Calculated properties

## ScNb3Zr2 in P-62m
PBEsol results
lowest q = 0 optical phonon frequency ν_opt (minus sign if imaginary): -54.10 1/cm

## ordered Ga0.125Al0.875N in Cm
r²SCAN results
n (E ∥ b): 2.067
n (E ∥ a): 2.111

## I-42m Zr3GeO8(001) on P41212 SiO2(001)
r2SCAN+rVV10 with HSE06 band edges results
valence band step from SiO2 to Zr3GeO8: 0.926 eV
conduction band step from SiO2 to Zr3GeO8: -0.914 eV

## InSnTe in R-3m
rev-vdW-DF2 results
formation energy: -0.2 eV atom⁻¹

## CsCdMnCl6 in C2
r2SCAN+U+rVV10 results
mean Cs Bader volume: 38.8 Å^3
mean Cd Bader volume: 16.1 Å^3
mean Mn Bader volume: 9.6 Å^3
mean Cl Bader volume: 31.4 Å^3

## Sr14Ni7O27 in Immm, neutral O vacancy
r²SCAN results
vacancy-induced change in total magnetic moment: 0.36 Bohr magnetons

## gallium(III) telluride (Ga2Te3) in P21/c
r2SCAN+rVV10 results
hole effective mass at 5° from the a axis: 0.28 m0
m*_h,b: 2.0 m0
hole effective mass at 5° from the c* axis: 4.1 m0
experimental value: Ga2Te3 (α, cubic, F-43m): hole mass = 0.23 m_e

## Y3Cu2Zn7 in R-3m
r²SCAN results
Y 4d partial density of states at the Fermi level per eV per Y atom: 1.19
Cu 3d partial density of states at the Fermi level per eV per Cu atom: 0.10
Zn 3d partial density of states at the Fermi level per eV per Zn atom: 0.013

## non-crystalline Al2HfO5, vanadium substituting for Hf
HSE06 results
remark: this method failed its lab check; a learned potential made the glass
σ[ε(+1/0)] over sites, level referenced to the VBM: 0.37 eV
σ[ε(0/-1)] over sites, level referenced to the VBM: 0.42 eV
σ[ε(-1/-2)] over sites, level referenced to the VBM: 0.16 eV

## AuCu3-type YSn3 in Pm-3m, (110) surface, ending in half a plane of YSn over 2 Sn
r²SCAN results
surface energy: 0.5 J/m²

## Lu6RuO12 in R-3, calculated at 600 K
r²SCAN results
50% thermal conductivity accumulation frequency at 100 nm grain size: 54 1/cm
90% thermal conductivity accumulation frequency at 100 nm grain size: 374 1/cm

## BaFeAsO in P4/nmm
r²SCAN results
mean Ba Bader volume: 27.3 Å^3
mean Fe Bader volume: 14.5 Å^3
mean As Bader volume: 31.9 Å^3
mean O Bader volume: 16.4 Å^3